| formula | space group | functional | remark | total magnetic moment per formula unit [μB] |
|---|---|---|---|---|
| ZrAu3 | Pmmn | r2SCAN meta-GGA | - | 0.00 |
| Li₂Fe₃B | P4₃32, cubic | GGA-PBE | another spin order may be lower | 5.69 |
| copper(II) fluoride | Pnma, orthorhombic | r2SCAN+U | - | 0.00 |
| TiV₁₂N₃ | P-1, triclinic | r2SCAN meta-GGA | - | 0.00 |
| CaIr2O6 | P-31m | TASK | other calculations of this phase find no net moment | 2.2 |
| Co₂NiBe₂B | P-3m1, trigonal | r2SCAN meta-GGA | - | 0.00 |
| LuBiO₃ | R3c, rhombohedral | r2SCANh | - | 0.00 |
| YAc3 | Pm-3m | GGA-PBE | - | 0.00 |
| Li₂CuHgF₆ | P2₁/c, monoclinic | r2SCAN meta-GGA | - | 0.00 |
| Sr₂CrNbO₆ | C2/m, monoclinic | BEEF-vdW | not the ground state | 3.0 |
| MgPt3O6 | Cmmm | HSE06 hybrid DFT | - | 0.00 |
| Y₄N₃ | R-3m, rhombohedral | r2SCAN meta-GGA | - | 0.00 |
| Li3Co5O8 | R-3m | r2SCAN meta-GGA | - | 0.00 |
| VWS₂Se₂ | P3m1, trigonal | DFT-LDA | - | 0.00 |
| Pr₅Bi₄Te | I4/m, tetragonal | r2SCAN meta-GGA | 4f moments left out | 0.00 |
| SrBi₂ | C2/m, monoclinic | r2SCAN+rVV10 | - | 0.00 |
| LaNi5Sb3 | Cmcm | r2SCAN meta-GGA | - | 0.00 |
| β-gallium selenide | P6₃/mmc, hexagonal | vdW-DF-cx | - | 0.00 |
| Fe₃PbGe₂ | P6/mmm, hexagonal | PBEsol+SOC | another spin order may be lower | 3.49 |
| Zr2Cu2Al | Cmmm | r2SCAN meta-GGA | - | 0.00 |
| K₂Au₂USe₄ | C2/m, monoclinic | r2SCAN+rVV10 | - | 2.00 |
| Cs₂AgBSe₄ | P-1, triclinic | r2SCAN+rVV10 | - | 0.00 |
| LaGaGe | P-3m1, trigonal | r2SCAN meta-GGA | - | 0.00 |
| V₂FePt₅ | P-4m2, tetragonal | GGA-PBEsol | doubtful; another spin order may be lower | 1.03 |